Within DFT-r2SCAN, cubic V2CrMn (#216) is found to have a conventional cell volume (Z = 4) of 207.2 Å³ and a volume per atom of 12.95 Å³. trigonal Zn4Se3Te (#156) was studied in DFT-PBEsol, where its conventional cell volume equals 190.2 Å³ and its number of formula units Z equals 1. Within DFT-r2SCAN, tetragonal YbPt2Si2 (#139) is found to have a conventional cell volume (10 atoms) of 170.9 Å³. tetragonal HfZrRu2Bi2 (#115) was studied in r²SCAN+SOC, where its conventional cell volume (6 atoms) equals 131.6 Å³.